Calculated properties

According to r2SCAN meta-GGA, PdTl2KF6 (P21/c) has a unit cell volume (Z = 2) of 360.6 Å³ and a volume per atom of 18.03 Å³.
At the GGA-PBEsol level, In2Pd4Ca3Sr (P1) shows a cell volume V of 230.2 Å³ and a number of formula units Z of 1.
At the EAM (force field) level, Pt2CoFe (Pmmm) shows a volume of the unit cell (Z = 1) of 51.38 Å³.
According to DFT-LDA, In2AlAs3 (I-4m2) has a unit-cell volume (12 atoms) of 305.9 Å³.
At the GGA-PBE level, In12Pt5 (Cmmm) shows a unit-cell volume of 788.8 Å³ and a number of atoms in the cell of 34.
According to r2SCAN meta-GGA, RaV2O6 (Pnma) has a unit cell volume of 514.8 Å³ and a number of atoms in the cell of 36.
According to optB88-vdW, delafossite silver indium oxide (R-3m) has a unit cell volume (hexagonal axes) of 185.4 Å³, a number of formula units Z of 3 and a volume per atom of 15.45 Å³.
According to DFT-LDA, AlNi2Mo (Fm-3m) has a unit cell volume (Z = 4) of 194.3 Å³ and a volume per atom of 12.14 Å³.